Compound & Symmetry & Case & Theory & Result & lab value \\
\hline
Al5 Cu1 & P4/mmm, #123 & - & DFT (PBEsol) & lowest optical phonon at the zone centre (negative if imaginary) 74.20 cm⁻¹ & - \\
Al1 Co1 Pt1 Ti1 & P4mm, #99 & - & DFT (PBEsol) & lowest optical phonon at the zone centre (negative if imaginary) 131.8 cm⁻¹ & - \\
C1 Hf1 O1 Zr1 & P3m1, #156 & - & SevenNet-l3i5 (machine-learned potential) & lowest optical phonon at the zone centre (negative if imaginary) 124.1 cm⁻¹ & - \\
O3-NaScO$_{2}$ & R$\bar{3}$m, #166 & (0001) in-plane biaxial strain of +1% & DFT (PBEsol) & lowest optical phonon at the zone centre (negative if imaginary) 163.1 cm⁻¹; mean lattice thermal conductivity at 300 K 10.12 W/(m K); lattice thermal conductivity across the c axis at 300 K 12.55 W/(m K); mean lattice thermal conductivity at 300 K with a single isotope of each element 10.12 W/(m K) & - \\
Ag1 Cu1 Sn1 & F$\bar{4}$3m, #216 & - & PET-OMat-S (machine-learned potential) & lowest optical phonon at the zone centre (negative if imaginary) 111.9 cm⁻¹ & - \\
ordered Sc$_{0.5}$Ga$_{0.5}$N & R$\bar{3}$m, #166 & pressurized to 4 GPa & DFT (PBEsol) & lowest optical phonon at the zone centre (negative if imaginary) 144.3 cm⁻¹; mean lattice thermal conductivity at 300 K 12.92 W/(m K); lattice thermal conductivity across the c axis at 300 K 13.84 W/(m K); lattice thermal conductivity along the c axis at 300 K 11.07 W/(m K); mean lattice thermal conductivity at 300 K with a single isotope of each element 13.01 W/(m K) & - \\
ordered Ga$_{0.5}$Al$_{0.5}$Sb & P3m1, #156 & (10$\bar{1}$0) in-plane biaxial strain of -1.5% & PET-OMAD-S (machine-learned potential) & lowest optical phonon at the zone centre (negative if imaginary) 28.88 cm⁻¹ & - \\
CuAl & P2/m & - & DFT (PBEsol) & lowest optical phonon at the zone centre (negative if imaginary) 98.67 cm⁻¹ & - \\
Ag2 Au1 In1 & P$\bar{6}$m2, #187 & - & PET-OMat-S (machine-learned potential) & lowest optical phonon at the zone centre (negative if imaginary) 50.85 cm⁻¹ & - \\
C3 Ta1 W2 & P$\bar{6}$m2, #187 & - & SevenNet-0 (machine-learned potential) & lowest optical phonon at the zone centre (negative if imaginary) 73.13 cm⁻¹ & - \\
Hf2 K1 La1 O6 & Amm2, #38 & - & MACE-MPA-0 (machine-learned potential) & lowest optical phonon at the zone centre (negative if imaginary) -30.87 cm⁻¹ & - \\
Cu3 Pt1 & Pm$\bar{3}$m, #221 & [001] axis strained uniaxially by -1.2% & PET-OMat-S (machine-learned potential) & lowest optical phonon at the zone centre (negative if imaginary) 137.7 cm⁻¹ & - \\
Ba2 O6 W1 Zn1 & Fm$\bar{3}$m, #225 & - & DFT (PBEsol) & lowest optical phonon at the zone centre (negative if imaginary) 102.1 cm⁻¹; mean lattice thermal conductivity at 300 K 4.019 W/(m K); mean lattice thermal conductivity at 300 K with a single isotope of each element 4.041 W/(m K) & - \\
Y2NClI2 & P-4m2 & - & SevenNet-l3i5 (machine-learned potential) & lowest optical phonon at the zone centre (negative if imaginary) -210.7 cm⁻¹ & - \\
Cu1 Ru2 Ti1 & P4/mmm, #123 & - & PET-OMat-S (machine-learned potential) & lowest optical phonon at the zone centre (negative if imaginary) 78.48 cm⁻¹ & - \\
Re2 W3 & R$\bar{3}$m, #166 & - & SevenNet-l3i5 (machine-learned potential) & lowest optical phonon at the zone centre (negative if imaginary) 106.4 cm⁻¹ & - \\
TiAl3 & P4/mmm & - & DFT (PBEsol) & lowest optical phonon at the zone centre (negative if imaginary) 102.4 cm⁻¹ & - \\
SbAlP2 & P3m1 & - & DFT (PBEsol) & lowest optical phonon at the zone centre (negative if imaginary) 37.92 cm⁻¹ & - \\
zincblende BN & - & (110) in-plane biaxial strain of -1% & DFT (PBEsol) & lowest optical phonon at the zone centre (negative if imaginary) 1053 cm⁻¹; mean lattice thermal conductivity at 300 K 952.8 W/(m K); mean lattice thermal conductivity at 300 K with a single isotope of each element 1991 W/(m K) & unstrained BN (zincblende, F-43m): thermal conductivity 7.6 W/(cm K) (298 K) \\
F6 Ge1 K1 Na1 & F$\bar{4}$3m, #216 & (001) in-plane biaxial strain of -0.5% & PET-MAD-S 1.6+D3(BJ) (machine-learned potential) & lowest optical phonon at the zone centre (negative if imaginary) 35.65 cm⁻¹ & - \\
ScTa & P4/mmm & - & AM05 & lowest optical phonon at the zone centre (negative if imaginary) 36.16 cm⁻¹ & - \\
zinc-blende ZnSe & F-43m & -1.5% biaxial strain in the (001) plane & DFT (PBEsol) & lowest optical phonon at the zone centre (negative if imaginary) 212.7 cm⁻¹; mean lattice thermal conductivity at 300 K 19.73 W/(m K); lattice thermal conductivity across the c axis at 300 K 19.57 W/(m K); lattice thermal conductivity along the c axis at 300 K 20.05 W/(m K); mean lattice thermal conductivity at 300 K with a single isotope of each element 20.80 W/(m K) & unstrained ZnSe (F-43m): thermal conductivity 0.19 W/(cm K) (298 K); unstrained ZnSe (cubic, F-43m): thermal conductivity 18 W/(m K) (single crystal) \\
Pt1 Rh1 Ru2 & P4mm, #99 & - & PET-MAD-S 1.6 (machine-learned potential) & lowest optical phonon at the zone centre (negative if imaginary) 104.0 cm⁻¹ & - \\
rocksalt ZrN & Fm$\bar{3}$m, #225 & (001) in-plane biaxial strain of -2% & CHGNet 0.3.0 (machine-learned potential) & lowest optical phonon at the zone centre (negative if imaginary) 226.2 cm⁻¹ & - \\